DFT results

At the r2SCAN level, monoclinic Zn7Ga5 in C2/m shows a C11 of 162 GPa, a C12 of 48.3 GPa, a C13 of 60.6 GPa, a C22 of 91.2 GPa, a C23 of 59.5 GPa and a C33 of 75.8 GPa.
According to r2SCAN, tetragonal Y2MgAg2 in P4/mbm has a C11 of 80.2 GPa, a C12 of 57.3 GPa, a C13 of 56.3 GPa, a C33 of 76.3 GPa, a C44 of 12.5 GPa and a C66 of 21.0 GPa.
At the r2SCAN level, rhombohedral Sc7NCl12 in R-3 shows a C15 of -1.3 GPa.
According to r2SCAN, orthorhombic LuCuS2 in Pnma has a C11 of 120 GPa, a C12 of 48.3 GPa, a C13 of 60.6 GPa, a C22 of 141 GPa, a C23 of 50.6 GPa and a C33 of 146 GPa.
According to r²SCAN+U, MgNi2AsO6 in P1 has a C45 of -6.5 GPa, a C46 of -12.6 GPa and a C56 of -11.5 GPa.
At the r²SCAN+U level, FeTa2O6 in P42/mnm shows a C11 of 268 GPa, a C12 of 174 GPa, a C13 of 154 GPa, a C33 of 360 GPa, a C44 of 78.3 GPa and a C66 of 191 GPa.
At the r2SCAN level, Fe2VSn in Fm-3m shows a C11 of 221 GPa, a C12 of 117 GPa and a C44 of 99.0 GPa.
According to r2SCAN, tetragonal ordered Ta0.8Nb0.2Ir in P4/mmm has a C11 of 465 GPa, a C12 of 176 GPa, a C13 of 212 GPa, a C33 of 498 GPa, a C44 of 141 GPa and a C66 of 54.0 GPa.
At the r²SCAN+U level, MnWO4 in P21/c shows a C46 of -53.5 GPa.
According to r2SCAN, monoclinic PdPt3B2 in Pm has a C11 of 264 GPa, a C12 of 190 GPa, a C13 of 217 GPa, a C22 of 315 GPa, a C23 of 167 GPa and a C33 of 278 GPa.
At the r2SCAN level, CdSiAsP in I212121 shows a C44 of 52.7 GPa, a C55 of 51.6 GPa and a C66 of 48.4 GPa.
According to r2SCAN, HfFeSi in Pnma has a C44 of 124 GPa, a C55 of 106 GPa and a C66 of 157 GPa.
At the r²SCAN+rVV10 level, trigonal Ti2TaS6 in P-31m shows a C11 of 169 GPa, a C12 of 32.7 GPa, a C13 of 9.8 GPa, a C33 of 46.4 GPa, a C44 of 14.4 GPa and a C15 of 4.4 GPa.
At the r²SCAN+rVV10 and r²SCAN level, orthorhombic TlAgTeO3 in Iba2 shows a C44 of 8.2 GPa, a C55 of 14.9 GPa and a C66 of 8.7 GPa.
According to r²SCAN+rVV10, Pb2HgCrO6 in P-1 has a C45 of 2.0 GPa, a C46 of 1.4 GPa and a C56 of -0.3 GPa.
At the r2SCAN level, monoclinic Na2S4O6·2H2O in C2 shows a C11 of 30.0 GPa, a C12 of 10.3 GPa, a C13 of 19.2 GPa, a C22 of 37.3 GPa, a C23 of 13.4 GPa and a C33 of 48.0 GPa.